Computed values

Compound; Symmetry; Theory; Result
MgZrIrGa; F-43m; r²SCAN; "volume of the conventional unit cell 262.3 Å³; number of atoms in the cell 16"
CaPo; Fm-3m; r²SCAN+rVV10; "unit-cell volume 274.9 Å³; number of atoms in the cell 8"
NbIn31Sn16S16; P2; r²SCAN+rVV10; unit cell volume (Z = 1) 1944 Å³
Ba7CaCd2; P1; MACE-MPA-0 (machine-learned potential); "volume of the conventional unit cell 512.0 Å³; number of formula units Z 1"
CsRbSe; R-3m; r²SCAN+rVV10; "conventional cell volume (hexagonal axes) 817.2 Å³; number of formula units Z 6; volume per atom 45.40 Å³"
layered LiMoO2; R-3m; PBEsol; unit cell volume (hexagonal axes, Z = 3) 105.4 Å³
Ti4Cu; I4/m; PBEsol; "unit-cell volume (Z = 2) 155.1 Å³; volume per atom 15.51 Å³"
InGa3P4; Cm; GFN1-xTB (tight binding); "cell volume 370.2 Å³; number of formula units Z 2"